We ran r²SCAN on InFeZr2 (No. 123) and found that its partial DOS of Zr 4d states at EF per eV and Zr atom is 0.53, its partial DOS of Fe 3d states at EF per eV and Fe atom is 0.32, its partial DOS of In 5s states at EF per eV and In atom is 0.010 and its partial DOS of In 5p states at EF per eV and In atom is 0.14.
We ran r²SCAN+U on Fe8La4Ca3Ba9O30 (No. 1) and found that its minimum optical phonon frequency at q = 0 is 48 cm^-1.
When Cr on Mg's site in Ca2MgAs2 (Cmc21) is calculated with r²SCAN+rVV10 with HSE06 band edges, the number of singly occupied orbitals in the +2 charge state is 2, the number of singly occupied orbitals in the +1 charge state is 3, the number of singly occupied orbitals in the 0 charge state is 4 and the number of singly occupied orbitals in the -1 charge state is 5.
We ran r²SCAN+rVV10 on SrLiSb (No. 62) and found that its cv at 298 K is 0.323 J g⁻¹ K⁻¹.